tetragonal NpAgCs₂O₆ [I4/mmm]
functional: r²SCAN
minimum neptunium–oxygen bond distance d_min: 1.85 Å
minimum silver–oxygen bond distance d_min: 2.01 Å
minimum cesium–oxygen bond distance d_min: 3.01 Å

cubic CuSb₂S₄ [Fd-3m]
functional: r²SCAN
minimum copper–sulfur bond distance d_min: 2.28 Å
minimum antimony–sulfur bond distance d_min: 2.72 Å

hexagonal Cu₂Sr [P6/mmm]
functional: r²SCAN
shortest Cu–Cu bond length: 2.44 Å
minimum strontium–copper bond distance d_min: 3.24 Å

AlTiTaO6 [P-31c]
functional: r²SCAN
minimum aluminum–oxygen bond distance d_min: 1.90 Å
minimum titanium–oxygen bond distance d_min: 1.95 Å
minimum tantalum–oxygen bond distance d_min: 2.00 Å

Ba6PtCu [P-31c]
functional: r²SCAN
minimum barium–platinum bond distance d_min: 3.15 Å
minimum barium–copper bond distance d_min: 3.28 Å

monoclinic SnTiRbCl₆ [C2]
functional: r2SCAN+U+rVV10
minimum titanium–chlorine bond distance d_min: 2.39 Å
minimum tin–chlorine bond distance d_min: 2.66 Å
minimum rubidium–chlorine bond distance d_min: 3.21 Å

rhombohedral SnNi₃Ca₂ [R-3m]
functional: r²SCAN
minimum nickel–tin bond distance d_min: 2.61 Å
minimum calcium–nickel bond distance d_min: 3.06 Å

AmTa2O7 [C2/m]
functional: r²SCAN
minimum tantalum–oxygen bond distance d_min: 1.91 Å
minimum americium–oxygen bond distance d_min: 2.31 Å